- COSc$_{2}$ (P$\bar{6}$m2): DFT-r2SCAN unit-cell volume 56.32 Å³, number of formula units Z 1, volume per atom 14.08 Å³
- O$_{5}$PbSr$_{4}$ (I4): DFT-PBEsol unit-cell volume 340.5 Å³, number of formula units Z 2
- Gd5Si3 (P63/mcm): r2SCAN+D4 unit-cell volume 405.0 Å³, number of formula units Z 2
- AlGa$_{2}$O$_{6}$Sc (R3): DFT-PBE unit-cell volume (hexagonal axes) 306.5 Å³, number of formula units Z 3